{"compound": "non-crystalline Sb–Te–Se (25 at.% Sb, 38 at.% Te and 37 at.% Se)", "method": "r²SCAN+rVV10", "remark": "a learned potential made the glass; this method failed its lab check; its conductivities tend to be low", "thermal conductivity at 100 K from Allen-Feldman theory [W m-1 K-1]": 0.142, "thermal conductivity at 150 K from Allen-Feldman theory [W m-1 K-1]": 0.149, "thermal conductivity at 200 K from Allen-Feldman theory [W m-1 K-1]": 0.151, "thermal conductivity at 250 K from Allen-Feldman theory [W m-1 K-1]": 0.152, "thermal conductivity at 400 K from Allen-Feldman theory [W m-1 K-1]": 0.154, "thermal conductivity at 500 K from Allen-Feldman theory [W m-1 K-1]": 0.154}
{"compound": "amorphous Ti59Al29Ta12 oxide", "method": "r²SCAN+rVV10", "remark": "a learned potential made the glass; this method failed its lab check; its conductivities tend to be low", "thermal conductivity at 600 K from Allen-Feldman theory [W m-1 K-1]": 1.33}
{"compound": "non-crystalline InSnSiOx (In:Sn:Si = 68:23:9)", "method": "r²SCAN+rVV10", "remark": "a learned potential made the glass; this method failed its lab check; its conductivities tend to be low", "thermal conductivity at 100 K from Allen-Feldman theory [W m-1 K-1]": 0.422, "thermal conductivity at 150 K from Allen-Feldman theory [W m-1 K-1]": 0.553, "thermal conductivity at 200 K from Allen-Feldman theory [W m-1 K-1]": 0.643, "thermal conductivity at 250 K from Allen-Feldman theory [W m-1 K-1]": 0.704, "thermal conductivity at 400 K from Allen-Feldman theory [W m-1 K-1]": 0.798, "thermal conductivity at 500 K from Allen-Feldman theory [W m-1 K-1]": 0.825}
{"compound": "non-crystalline Hf-Al-O-N (cation ratio Hf:Al = 89:11, N/(N+O) = 0.05)", "method": "r²SCAN+rVV10", "remark": "a learned potential made the glass; this method failed its lab check; its conductivities tend to be low", "thermal conductivity at 600 K from Allen-Feldman theory [W m-1 K-1]": 1.00}
{"compound": "non-crystalline AlPBOx (Al:P:B = 52:27:21)", "method": "r²SCAN+rVV10", "remark": "a learned potential made the glass; this method failed its lab check; its conductivities tend to be low", "thermal conductivity at 100 K from Allen-Feldman theory [W m-1 K-1]": 0.400, "thermal conductivity at 150 K from Allen-Feldman theory [W m-1 K-1]": 0.561, "thermal conductivity at 200 K from Allen-Feldman theory [W m-1 K-1]": 0.678, "thermal conductivity at 250 K from Allen-Feldman theory [W m-1 K-1]": 0.763, "thermal conductivity at 400 K from Allen-Feldman theory [W m-1 K-1]": 0.914, "thermal conductivity at 500 K from Allen-Feldman theory [W m-1 K-1]": 0.968}
{"compound": "non-crystalline tin zirconium germanium oxide (Sn₀.₈Zr₀.₁₄Ge₀.₀₆O₂)", "method": "r²SCAN+rVV10", "remark": "a learned potential made the glass; this method failed its lab check; its conductivities tend to be low", "thermal conductivity at 100 K from Allen-Feldman theory [W m-1 K-1]": 0.436, "thermal conductivity at 150 K from Allen-Feldman theory [W m-1 K-1]": 0.592, "thermal conductivity at 200 K from Allen-Feldman theory [W m-1 K-1]": 0.703, "thermal conductivity at 250 K from Allen-Feldman theory [W m-1 K-1]": 0.782, "thermal conductivity at 400 K from Allen-Feldman theory [W m-1 K-1]": 0.908, "thermal conductivity at 500 K from Allen-Feldman theory [W m-1 K-1]": 0.947}
{"compound": "non-crystalline Ge–Te–S (15 at.% Ge, 50 at.% Te and 35 at.% S)", "method": "r²SCAN+rVV10", "remark": "a learned potential made the glass; the alloy has partly unmixed; this method failed its lab check; its conductivities tend to be low", "thermal conductivity at 100 K from Allen-Feldman theory [W m-1 K-1]": 0.129, "thermal conductivity at 150 K from Allen-Feldman theory [W m-1 K-1]": 0.136, "thermal conductivity at 200 K from Allen-Feldman theory [W m-1 K-1]": 0.140, "thermal conductivity at 250 K from Allen-Feldman theory [W m-1 K-1]": 0.142, "thermal conductivity at 400 K from Allen-Feldman theory [W m-1 K-1]": 0.144, "thermal conductivity at 500 K from Allen-Feldman theory [W m-1 K-1]": 0.145}
{"compound": "amorphous Ge50Si50 oxide", "method": "r²SCAN+rVV10", "remark": "a learned potential made the glass; this method failed its lab check; its conductivities tend to be low", "thermal conductivity at 600 K from Allen-Feldman theory [W m-1 K-1]": 0.760}